With Boltzmann equation in the hybrid HSE06, we obtain for Li2CaSiO4 (space group #121) (temperature: 300) a mean lattice thermal conductivity at 300 K by the Boltzmann equation in HSE06 of 6.52 W/(m K), a lattice thermal conductivity in its worst direction at 300 K by the Boltzmann equation in HSE06 of 4.76 W/(m K), a ratio of the best direction's lattice thermal conductivity to the worst's at 300 K by the Boltzmann equation in HSE06 of 1.55, a mean width of the phonons, as a share of their frequency, at 300 K by the Boltzmann equation in HSE06 of 2.10 % and a share of the lattice thermal conductivity that is tunnelling between modes at 300 K by the Boltzmann equation in HSE06 of 6.00 %. With Boltzmann equation in the hybrid HSE06, we obtain for AgHg2InSe4 (space group #121) (temperature: 300) (remark: k-mesh untested) a mean lattice thermal conductivity at 300 K by the Boltzmann equation in HSE06 of 0.77 W/(m K), a lattice thermal conductivity in its worst direction at 300 K by the Boltzmann equation in HSE06 of 0.72 W/(m K) and a ratio of the best direction's lattice thermal conductivity to the worst's at 300 K by the Boltzmann equation in HSE06 of 1.11. With Boltzmann equation in the hybrid HSE06+D3, we obtain for Ga2Te5 (space group #87) (temperature: 300) a mean lattice thermal conductivity at 300 K by the Boltzmann equation in HSE06 of 3.19 W/(m K), a lattice thermal conductivity in its worst direction at 300 K by the Boltzmann equation in HSE06 of 2.88 W/(m K), a ratio of the best direction's lattice thermal conductivity to the worst's at 300 K by the Boltzmann equation in HSE06 of 1.32, a mean width of the phonons, as a share of their frequency, at 300 K by the Boltzmann equation in HSE06 of 1.22 % and a share of the lattice thermal conductivity that is tunnelling between modes at 300 K by the Boltzmann equation in HSE06 of 1.65 %. With Boltzmann equation in the hybrid HSE06, we obtain for Ba2ZnAs2 (space group Ibam) (temperature: 300) a mean lattice thermal conductivity at 300 K by the Boltzmann equation in HSE06 of 1.27 W/(m K), a lattice thermal conductivity in its worst direction at 300 K by the Boltzmann equation in HSE06 of 1.01 W/(m K), a ratio of the best direction's lattice thermal conductivity to the worst's at 300 K by the Boltzmann equation in HSE06 of 1.54, a mean width of the phonons, as a share of their frequency, at 300 K by the Boltzmann equation in HSE06 of 2.82 % and a share of the lattice thermal conductivity that is tunnelling between modes at 300 K by the Boltzmann equation in HSE06 of 9.83 %. With Boltzmann equation in the hybrid HSE06, we obtain for Ca2Mn3O8 (space group C2/m) (temperature: 300) (remark: without scattering by spins) a mean lattice thermal conductivity at 300 K by the Boltzmann equation in HSE06 of 16.51 W/(m K), a lattice thermal conductivity in its worst direction at 300 K by the Boltzmann equation in HSE06 of 11.81 W/(m K) and a ratio of the best direction's lattice thermal conductivity to the worst's at 300 K by the Boltzmann equation in HSE06 of 1.74.